Computed values

At the r²SCAN level, ScFeSi (space group Pnma, #62) shows a rms displacement along one axis at 0 K (Sc) of 0.044 Å, a rms displacement along one axis at 0 K (Fe) of 0.042 Å and a rms displacement along one axis at 0 K (Si) of 0.048 Å.

At the r²SCAN+rVV10 level, P63/mmc Ti2GaN(0001) on Fm-3m PrH2(111) shows a work of separation of 2.54 J/m², a shortest distance across of 1.96 Å and a contact potential of 1.97 eV.

At the r²SCAN level, SnB2S4 (space group Cccm, #66) shows a field gradient Vzz (Sn) of 4.03 ×10²¹ V/m², a field gradient's asymmetry (Sn) of 0.36, a field gradient Vzz (B) of -0.069 ×10²¹ V/m², a field gradient's asymmetry (B) of 0.42, a quadrupole coupling size (B) of 0.068 MHz and a highest NQR line (B) of 0.035 MHz.

According to r²SCAN, PbBiSbO6 (space group P-31c, #163) has a volume of 14.3 Å³/atom.